Task: estimate the GGA-PBEsol result for RhCo3Ag3Cu in P-4m2 (-1.5% biaxial strain in the (110) plane).
Answer: lattice parameter a 3.833 Å, lattice parameter c 7.155 Å, mass density 10.54 g/cc, mean NN distance 2.567 Å, minimum distance from Rh to its nearest neighbors 2.668 Å and maximum first-shell Rh–neighbour separation r$_{max}$ 2.752 Å

Q: What does GGA-PBEsol give for EuAu in Cmcm (+0.8% biaxial strain in the (001) plane)?
A: The lattice parameter a is 4.053 Å, the lattice constant b is 11.19 Å, the lattice parameter c is 4.556 Å, the mass density is 11.22 g/cc, the mean NN distance is 3.015 Å and the minimum distance from Au to its nearest neighbors is 2.913 Å.

Task: estimate the r²SCAN result for Bi substituting for Pb in La2PbTiO6 in R3 (1 in 4).
Answer: lattice parameter a 5.937 Å, lattice parameter c 15.27 Å, avg. dopant–NN distance (3 neighbors) 2.267 Å and change in average atomic volume 0.145 %

Task: estimate the r²SCAN result for TiNiCuAl in F-43m (at 12 GPa).
Answer: lattice parameter a 5.785 Å, mass density 6.761 g/cc, mean NN distance 2.505 Å, minimum distance from Ti to its nearest neighbors 2.505 Å, maximum first-shell Ti–neighbour separation r$_{max}$ 2.505 Å and ΔV/V -6.136 %